| formula | symmetry | theory | electric field gradient (EFG) V_zz at rhodium nuclei [×10²¹ V/m²] | EFG asymmetry parameter η at the Rh site | electric field gradient (EFG) V_zz at palladium nuclei [×10²¹ V/m²] | EFG asymmetry parameter η at the Pd site | absolute value of the nuclear quadrupole coupling constant of palladium [MHz] | Pd NQR frequency ν_NQR (highest line) [MHz] |
|---|---|---|---|---|---|---|---|---|
| AlIn₂PdRh₂Zr₃ | Amm2 | r²SCAN | 16.0 | 0.47 | 7.98 | 0.06 | 127 | 38.2 |